Calculated properties

| crystal | symmetry | theory | result |
|---|---|---|---|
| TeSe2 | #166 | r2SCAN+rVV10 | volume of the unit cell (hexagonal axes) 275.3 Å³; number of formula units Z 3 |
| BeZnS2 | #8 | HSE06 | volume of the unit cell (Z = 10) 678.4 Å³ |
| GaRhRuNb | #99 | r2SCAN | cell volume 58.64 Å³; number of atoms in the cell 4; volume per atom 14.66 Å³ |
| Ruddlesden–Popper Ta2SrK2O7 | - | r2SCAN | unit cell volume 344.7 Å³; number of atoms in the cell 24 |
| Ir2BaBAs | #107 | LDA | unit cell volume 184.8 Å³; number of formula units Z 2 |
| Sr2AgAuAs2 | P-6m2 | r2SCAN+rVV10 | unit cell volume (6 atoms) 146.3 Å³ |
| SrGeSe2 | P21/c | r2SCAN | volume of the unit cell (16 atoms) 456.5 Å³ |
| Zn2Sn3CdO6 | #99 | PBE+D3(BJ) | volume of the unit cell (Z = 1) 187.1 Å³ |
| In2HgZnF10 | #2 | PBEsol | unit cell volume 206.7 Å³; number of atoms in the cell 14 |
| W3MoSe4Te4 | Pmm2 | r2SCAN+rVV10 | unit cell volume 280.6 Å³; number of formula units Z 1 |
| NbHf2TiO8 | #47 | PET-OMat-S (machine-learned potential) | unit cell volume 145.6 Å³; number of atoms in the cell 12 |
| WZrHf14O32 | #1 | r2SCAN | conventional cell volume (Z = 1) 552.0 Å³ |
| GeSi2 | I-4m2 | PET-OMAD-S (machine-learned potential) | conventional cell volume 249.5 Å³; number of formula units Z 4 |
| CsCl-type NaBr | #221 | PBE | unit-cell volume (2 atoms) 52.14 Å³; volume per atom 26.07 Å³ |
| RbClF6 | #148 | PBEsol | volume of the conventional unit cell (hexagonal axes) 377.5 Å³; number of atoms in the cell 24 |
| CoTe3 | #58 | r2SCAN+rVV10 | unit cell volume (Z = 4) 384.8 Å³; volume per atom 24.05 Å³ |